First-principles data

- AlCd4InSi2Sr2 (C2), under 0.5 GPa: DFT (r2SCAN) longest In–X distance (X = first-shell neighbor) 3.169 Å, volume change -0.931 %